NiPt15Zn4 [P4/mmm] by DFT (r2SCAN) -> field gradient Vzz (Ni) 4.58 ×10²¹ V/m², field gradient's asymmetry (Ni) 0.00, quadrupole coupling size (Ni) 17.9 MHz, highest NQR line (Ni) 8.97 MHz
K2FeSO4F3 [Pbcn] by r²SCAN+U -> formation energy -2.3 eV per atom
RuMgAgF6 [P-31c] by DFT (r2SCAN) -> Curie Weiss temperature -0.75 K
AgGeSbO5 [C2/c], Sr on Ag's site, in the growth that favours it most by r²SCAN with HSE06 band edges (remark: further charges may be stable) -> formation energy with Fermi level at valence band top (charge +1) -0.74 eV